Calculated properties

r2SCAN with spin-orbit coupling, by independent particles and with the shift to HSE06's gap, at 589 nm predicts that monoclinic AlWO₄ in C2/m (gap: HSE06, wavelength: 589, thickness: 500) has an index of refraction at λ = 589 nm with spin–orbit interaction (if hν is below the direct bandgap) of 2.43 and a SOC-included birefringence at 589 nm (if the photon energy is less than the direct gap) of 0.542.